Computed values

Compound, Space group, Case, Method, Remark, Result
In₃MnBa, Pm3̄m, -, "PBEsol+DMFT at 600 K with a fixed double counting, paramagnetic", -, paramagnet's gap by DMFT 0.0 eV; instantaneous local moment by DMFT 2.93 μB; lasting local moment by DMFT 2.49 μB
TiRbTe₂, C2/c, -, "PBEsol+DMFT at 600 K with a fixed double counting, paramagnetic", -, paramagnet's gap by DMFT 0.0 eV; largest instantaneous local moment along one axis by DMFT 1.69 μB; paramagnet's largest lasting local moment along one axis by DMFT 0.81 μB
Fe₃Cr₃Ge₂B, P6̄2m, "double counting: fixed, bands: r2scan, kelvin: 600", "r2SCAN+DMFT at 600 K with a fixed double counting, paramagnetic", -, paramagnet's gap by DMFT 0.0 eV; lasting local moment by DMFT 1.47 μB; instantaneous local moment by DMFT 2.45 μB
Mn₂Nb, Fd3̄m, "double counting: fixed, bands: r2scan, kelvin: 600", "r2SCAN+DMFT at 600 K with a fixed double counting, paramagnetic", -, paramagnet's gap by DMFT 0.0 eV; paramagnet's largest lasting local moment along one axis by DMFT 0.68 μB; largest instantaneous local moment along one axis by DMFT 2.13 μB
Ru₃Fe, Pm3̄m, "double counting: fixed, bands: pbesol, kelvin: 600", "PBEsol+DMFT at 600 K with a fixed double counting, paramagnetic", -, "paramagnet's gap by DMFT 0.0 eV; mass enhancement by DMFT 1.63; electronic heat capacity coefficient γ by DMFT, per formula unit 20.0 mJ/(mol K²); paramagnet's largest lasting local moment along one axis by DMFT 0.95 μB; largest instantaneous local moment along one axis by DMFT 2.10 μB"
NbErSi, P4/nmm, -, "r2SCAN+DMFT at 600 K with a fixed double counting, paramagnetic", 4f levels left out; 4f moments left out, "paramagnet's gap by DMFT 0.0 eV; mass enhancement by DMFT 1.03; electronic heat capacity coefficient γ by DMFT, per formula unit 9.0 mJ/(mol K²); largest instantaneous local moment along one axis by DMFT 1.71 μB; paramagnet's largest lasting local moment along one axis by DMFT 0.07 μB"
Fe₄Lu₂GeSiC₂, Cm, -, "PBEsol+DMFT at 600 K with a fixed double counting, paramagnetic", -, "paramagnet's gap by DMFT 0.0 eV; mass enhancement by DMFT 1.59; electronic heat capacity coefficient γ by DMFT, per formula unit 39.7 mJ/(mol K²); largest instantaneous local moment along one axis by DMFT 1.85 μB; paramagnet's largest lasting local moment along one axis by DMFT 0.59 μB"